Calculated properties

## NbO$_{4}$Cl (Ima2)
r2SCAN+rVV10 results
cell volume per atom: 14.5 A^3/atom

## MgCaP$_{2}$Se$_{6}$ (R3)
HSE06+D3 results
E$_{f}$: -0.87 eV per atom